Calculated properties

Tb2Ti2O7 in Fd-3m
functional: r²SCAN
conduction-band Fröhlich electron–phonon coupling constant: 2.48
electron polaron binding energy Ep: 201 meV
polaron mass for electrons: 1.7 m0
average ħω_LO: 78 meV

LiScTi2O6 in R3, #146
functional: HSE
calculated minimum direct band gap: 5.03 eV

Zn2SiF8 in C2/m, #12
functional: r²SCAN
band gap pressure coefficient: 36.2 meV/GPa
calculated band gap volume deformation potential: -3.06 eV
calculated dE_g^dir/d ln V: -3.36 eV
hydrostatic bulk modulus: 84.5 GPa

Ba2YNpS6 in P2_1/c, #14
functional: r2SCAN+rVV10
average electron effective mass: 2.90 m0

MgZnSe2 in I-42d, #122, (1 1 0) surface, MgZnSe2-terminated, with MgZnSe2 beneath
functional: r2SCAN+rVV10
out-of-plane displacement of outer selenium atoms (positive away from the slab centre): 0.16 Å
out-of-plane displacement of outer magnesium atoms (positive away from the slab centre): -0.40 Å
out-of-plane displacement of outer zinc atoms (positive away from the slab centre): -0.48 Å

SrLa2ZrO6 in R3, #146, absolute temperature 300 K
functional: r²SCAN
lattice thermal conductivity along the a axis within a single 100 nm grain: 3.0 W/m-K
b-axis lattice thermal conductivity of a single 100 nm grain: 3.0 W/m-K
κL ∥ c (within one 100 nm grain): 2.2 W/m-K

SrCa3Hf4O12 in Pm, #6, hole transport
functional: HSE06 + SOC
maximum S²σ/τ at 300 K: 11 ×10¹⁰ W/(m K² s)
maximum S²σ/τ at 600 K: 20 ×10¹⁰ W/(m K² s)
maximum S²σ/τ at 900 K: 24 ×10¹⁰ W/(m K² s)

Ga2AsP(112) [zincblende (110)]/CuGaSe2(110) stack, coincidence cell 2
functional: r2SCAN+rVV10 with HSE06 band edges
remark: not checked against measurements
valence band offset Ev(film) − Ev(substrate): 0.14 eV
conduction band offset Ec(film) − Ec(substrate): 0.54 eV

KRhH2Cl8 in P-1, #2
functional: r2SCAN+rVV10
volume: 21.6 Å3/atom

Cs2Lu7CCl18 in R-3, #148
functional: r2SCAN+rVV10
volume: 26.0 Å3/atom

Nb5Pb in Cmmm, #65, +1% isotropic strain within the (010) plane
functional: GGA-PBEsol
density of states N(E) averaged over approximately EF ± 0.2 eV: 0.847 states/eV per atom
E_strain: 2.769 meV/atom
average in-plane stress (tensile positive): 2.281 GPa

LaRhPdGa2 in I-4m2, #119, gold replacing palladium, site fraction 1/5
functional: HSE
density of states N(E) averaged over approximately EF ± 0.4 eV: 0.468 states/eV per atom

Y2Mo4Si3C3 in C2/c, #15
functional: r²SCAN
resistivity × MFP, worst axis: 38.9 ×10⁻¹⁶ Ω m²

ZrMn3Rh4 in Im-3m
functional: r²SCAN
EFG asymmetry (Rh): 0.00

Na2BiAtO6 in P21/c
functional: r²SCAN
magnitude of e²qQ/h at the Bi site: 42.5 MHz
highest zero-field quadrupole resonance frequency of the Bi nuclei: 6.50 MHz
electric field gradient (EFG) Vzz at astatine nuclei: 3.56 ×10²¹ V/m²
EFG asymmetry (At): 0.28

C12H10Cl2N6S2Zn in C2/c, #15
functional: r2SCAN+rVV10
volume: 11.4 Å3/atom

Co2HfIn in Fm-3m, #225, double counting: fixed, bands: pbesol, kelvin: 600
functional: PBEsol+DMFT at 600 K with a fixed double counting, paramagnetic
energy gap from paramagnetic DMFT: 0.0 eV
correlation-induced mass enhancement calculated with DMFT: 2.02
DMFT electronic specific heat coefficient per formula unit: 32.2 mJ/(mol K²)
largest long-time local moment (z component, paramagnetic DMFT): 0.49 μ_B
maximum instantaneous local moment along a single axis (DMFT): 1.47 μ_B

Ti6C2N in P4_2/mnm, #136
functional: r²SCAN
⟨v_F²⟩^(1/2): 0.35 ×10⁶ m/s
ħω_ln: 32 meV
Allen–Dynes root-mean-square phonon frequency ω2: 40 meV
λ⟨(ħω)²⟩: 590 meV²
phonon energy ħω where cumulative λ(ω) reaches λ/2: 30 meV
maximum phonon energy: 86 meV

Ba2PtS3 in Immm, #71
functional: r2SCAN+rVV10
real part of the dielectric constant at a wavelength of 633 nm: 4.4
ε″(633 nm): 2.1

YScIn2N4 in P-42m, #111
functional: GGA-PBEsol
longitudinal wave velocity of the polycrystalline aggregate: 5.732 km/s
polycrystalline transverse sound velocity: 2.611 km/s
θD from the mean sound velocity: 349.9 K

Sc5Ni4Ge6 in Immm
functional: r²SCAN
reflectivity at 450 nm: 48 %
reflectivity at 550 nm: 50 %
reflectivity at 633 nm: 51 %
reflectivity at 650 nm: 50 %

Ba2YGeS5 in Cmc21
functional: r2SCAN + SOC
remark: The undoped crystal's own electrons and holes change the coefficient by 10 μV/K or more up to 10²¹ per cm³ at 300 K, up to 10²¹ at 600 K and up to 10²¹ at 900 K, and the second set's often at heavier doping and lower temperature too. Those values, of which some even have their sign reversed, hang on the overlap, and on giving electrons and holes the same relaxation time. r2SCAN can close a real gap. HSE06 gives these bands no gap
undoped electrical conductivity over relaxation time along the a axis at 300 K: 340 ×10¹⁸ per Ω m s
undoped electrical conductivity over relaxation time along the a axis at 600 K: 340 ×10¹⁸ per Ω m s
undoped electrical conductivity over relaxation time along the a axis at 900 K: 340 ×10¹⁸ per Ω m s
intrinsic b-axis conductivity per unit relaxation time (σb/τ) at T = 300 K: 0.19 ×10¹⁸ per Ω m s
intrinsic b-axis conductivity per unit relaxation time (σb/τ) at T = 600 K: 0.19 ×10¹⁸ per Ω m s
intrinsic b-axis conductivity per unit relaxation time (σb/τ) at T = 900 K: 0.19 ×10¹⁸ per Ω m s

Ti4MoN4 in I4/m
functional: r²SCAN
number of 3d electrons per titanium atom in filled states: 2.5
occupied Ti 3d band centre relative to EF: -3.55 eV
number of 4d electrons per molybdenum atom in filled states: 4.9
occupied Mo 4d band centre relative to EF: -2.72 eV
number of 2p electrons per nitrogen atom in filled states: 4.1
occupied N 2p band centre relative to EF: -5.70 eV

potassium silicide (KSi) in I4_1/acd, #142, absolute temperature 300 K
functional: r²SCAN
median phonon MFP for thermal transport: 9.8 nm
thermal-conductivity-weighted median phonon group velocity: 2.2 km/s
κ-weighted median phonon relaxation time: 4.0 ps